Simulation summary

| compound | space group | theory | result |
|---|---|---|---|
| Sr2RhGa6 | P-3m1 | r2SCAN | states at the Fermi level 0.40 per eV per atom |
| CaSn5Te6 | C2/m | r2SCAN+rVV10 | distance to the next valence band 0.14 eV |
| C14H15ClN4O | P-1 | r2SCAN+rVV10 | hole mass (at 14° from [01−1]) 9.9 m_e; hole mass (at 15° from [011]) 12 m_e; hole mass (at 17° from the normal to the bc plane) 15 m_e |
| HfPt2In | P4/mmm | HSE06 | energy of formation -0.95 eV/atom |